Crystal & Symmetry & Theory & Result \\
\hline
NaFe3Pd4 & Pmmm & r2SCAN & D$_{calc}$ 8.72 g/cm^3; ΔE vs. competing phases 84 meV/atom; cohesive energy (E$_{coh}$) 3.98 eV/atom; electronic density of states at the Fermi level N(E$_F$) 0.65 per eV per atom \\
cubic TcNiAl$_2$ & No. 225 & r2SCAN & D$_{calc}$ 6.84 g/cm^3; ΔE vs. competing phases 47 meV/atom; cohesive energy (E$_{coh}$) 5.06 eV/atom; electronic density of states at the Fermi level N(E$_F$) 0.35 per eV per atom \\
orthorhombic RaBiO$_2$Br & No. 63 & r²SCAN+rVV10 & D$_{calc}$ 7.57 g/cm^3; ΔE vs. competing phases -98 meV/atom; cohesive energy (E$_{coh}$) 4.41 eV/atom \\
orthorhombic CsBaGaBi$_2$ & No. 46 & r²SCAN+rVV10 & D$_{calc}$ 6.15 g/cm^3; cohesive energy (E$_{coh}$) 2.88 eV/atom \\
Li2UF8 & I4/mmm & r2SCAN & D$_{calc}$ 4.97 g/cm^3; cohesive energy (E$_{coh}$) 4.74 eV/atom \\
Ti2W5Ru & P4/mmm & r2SCAN & D$_{calc}$ 14.90 g/cm^3; cohesive energy (E$_{coh}$) 7.18 eV/atom; electronic density of states at the Fermi level N(E$_F$) 0.35 per eV per atom \\
TlSe-type KInS$_2$ & No. 140 & r²SCAN+rVV10 & D$_{calc}$ 3.64 g/cm^3; ΔE vs. competing phases 9 meV/atom; cohesive energy (E$_{coh}$) 3.58 eV/atom \\
Ba2OTe & P4/nmm & r2SCAN & D$_{calc}$ 5.37 g/cm^3; ΔE vs. competing phases -46 meV/atom; cohesive energy (E$_{coh}$) 4.78 eV/atom \\
Co2V4O13 & C2/m & r²SCAN+U & D$_{calc}$ 3.71 g/cm^3 \\
tetragonal BaHg$_2$Sn$_2$ & No. 129 & r2SCAN & D$_{calc}$ 8.70 g/cm^3; ΔE vs. competing phases 24 meV/atom; cohesive energy (E$_{coh}$) 2.34 eV/atom; electronic density of states at the Fermi level N(E$_F$) 0.35 per eV per atom \\
hexagonal U$_3$Rh$_2$CuZn$_3$ & No. 189 & r2SCAN & D$_{calc}$ 11.68 g/cm^3; cohesive energy (E$_{coh}$) 4.31 eV/atom; electronic density of states at the Fermi level N(E$_F$) 1.026 per eV per atom \\
Sr3Co2Te2O12 & P1 & r²SCAN+rVV10 & D$_{calc}$ 5.81 g/cm^3; ΔE vs. competing phases 104 meV/atom; cohesive energy (E$_{coh}$) 4.81 eV/atom \\
SrCaCu & Cmcm & r2SCAN & D$_{calc}$ 3.12 g/cm^3; cohesive energy (E$_{coh}$) 2.65 eV/atom; electronic density of states at the Fermi level N(E$_F$) 0.75 per eV per atom \\
hexagonal Zr$_6$FeBi$_2$ & No. 189 & r2SCAN & D$_{calc}$ 8.44 g/cm^3; ΔE vs. competing phases -18 meV/atom; cohesive energy (E$_{coh}$) 5.16 eV/atom; electronic density of states at the Fermi level N(E$_F$) 0.63 per eV per atom \\
cubic SrYHg$_2$ & No. 225 & PBE & D$_{calc}$ 8.39 g/cm^3; ΔE vs. competing phases 59 meV/atom; cohesive energy (E$_{coh}$) 2.01 eV/atom; electronic density of states at the Fermi level N(E$_F$) 0.76 per eV per atom \\
cubic Tl$_2$SiBr$_6$ & No. 225 & PBE & D$_{calc}$ 5.32 g/cm^3; ΔE vs. competing phases 111 meV/atom; cohesive energy (E$_{coh}$) 2.62 eV/atom \\